Crystal & Space group & Theory & Vibrational free energy F_vib at T = 50 K [meV/atom] & Vibrational free energy F_vib at T = 100 K [meV/atom] & Vibrational free energy F_vib at T = 200 K [meV/atom] & Vibrational free energy F_vib at T = 298 K [meV/atom] & Vibrational free energy F_vib at T = 600 K [meV/atom] & Vibrational free energy F_vib at T = 1000 K [meV/atom] \\
\hline
Ba4Cu3ScO9 & Pm-3n & DFT-r2SCAN & 50 & 48 & 35 & 14 & -90 & -286 \\
SrAs2O6 & P63/mcm, hexagonal & DFT-r2SCAN & 79 & 78 & 70 & 57 & -18 & -171 \\
MnSbSe2Br & Pnma & r²SCAN+rVV10 & 22 & 15 & -11 & -48 & -208 & -479 \\
silver magnesium titanium sulfide (Ag2MgTiS4) & I-4, tetragonal & DFT-r2SCAN & 36 & 30 & 9 & -22 & -158 & -398 \\
ordered Sr0.5Ca0.5WO4 & I-4m2, tetragonal & DFT-r2SCAN & 65 & 62 & 49 & 27 & -76 & -267 \\
strontium aluminum vanadium oxide (Sr2AlVO5) & Ima2, orthorhombic & r²SCAN+U & 65 & 64 & 55 & 38 & -50 & -222 \\
double perovskite Ca2NiWO6 & - & r²SCAN+U & 65 & 63 & 55 & 38 & -48 & -219 \\
cesium aluminum telluride (Cs3AlTe3) & P21/c, monoclinic & r²SCAN+rVV10 & 15 & 4 & -33 & -82 & -275 & -591 \\
lanthanum cobalt aluminum carbide (La2Co2AlC) & Immm, orthorhombic & DFT-r2SCAN & 41 & 37 & 18 & -11 & -138 & -366 \\
NiPt(CN)6 & Fm-3m, cubic & DFT-r2SCAN & 112 & 110 & 101 & 86 & 6 & -150 \\
cesium cadmium arsenide (CsCd4As3) & P4/mmm, tetragonal & r²SCAN+rVV10 & 17 & 9 & -23 & -66 & -242 & -536 \\
BeSnAsP & I212121 & DFT-r2SCAN & 50 & 47 & 34 & 12 & -96 & -295 \\